compound; space group; method; result
Hf2TiN; Immm; r2SCAN; "distance to the convex hull 60 meV atom⁻¹; cohesive energy per atom 6.57 eV atom⁻¹; DOS at E_F 0.45 per eV per atom; bare Sommerfeld coefficient 4.24 mJ/(mol K²); density 10.72 g/cc; spin-orbit-corrected formation energy per atom -1.025 eV atom⁻¹"
Ca8Rh2Ge; Cm; r2SCAN; "distance to the convex hull 107 meV atom⁻¹; cohesive energy per atom 3.17 eV atom⁻¹; DOS at E_F 0.66 per eV per atom; bare Sommerfeld coefficient 17.1 mJ/(mol K²); density 3.05 g/cc"
Zr6VGa2; P-62m; r2SCAN; "distance to the convex hull 63 meV atom⁻¹; cohesive energy per atom 5.23 eV atom⁻¹; DOS at E_F 0.85 per eV per atom; bare Sommerfeld coefficient 18.09 mJ/(mol K²); density 6.56 g/cc"
Ba7Pd4Au; Cm; r2SCAN; "distance to the convex hull 40 meV atom⁻¹; cohesive energy per atom 3.36 eV atom⁻¹; DOS at E_F 0.53 per eV per atom; bare Sommerfeld coefficient 15.1 mJ/(mol K²); density 5.83 g/cc; spin-orbit-corrected formation energy per atom -0.510 eV atom⁻¹"
Mg2Pt9Cu; P4/mmm; r2SCAN; "distance to the convex hull 0.0 meV atom⁻¹; cohesive energy per atom 5.33 eV atom⁻¹; DOS at E_F 0.85 per eV per atom; bare Sommerfeld coefficient 24.1 mJ/(mol K²); density 17.32 g/cc; spin-orbit-corrected formation energy per atom -0.440 eV atom⁻¹"
Ta2Nb5W5; C2/m; r2SCAN; "distance to the convex hull 33 meV atom⁻¹; cohesive energy per atom 7.36 eV atom⁻¹; DOS at E_F 0.81 per eV per atom; bare Sommerfeld coefficient 23.0 mJ/(mol K²); density 14.2 g/cc; spin-orbit-corrected formation energy per atom -0.028 eV atom⁻¹"
Ta5Cu4Si4; I4/m; r2SCAN; "distance to the convex hull 0.0 meV atom⁻¹; cohesive energy per atom 6.18 eV atom⁻¹; DOS at E_F 0.25 per eV per atom; bare Sommerfeld coefficient 7.7 mJ/(mol K²); density 11.49 g/cc; spin-orbit-corrected formation energy per atom -0.489 eV atom⁻¹"
Cr3GeN; P-4m2; r2SCAN; "distance to the convex hull 54 meV atom⁻¹; cohesive energy per atom 4.12 eV atom⁻¹; DOS at E_F 0.66 per eV per atom; bare Sommerfeld coefficient 7.80 mJ/(mol K²); density 6.35 g/cc"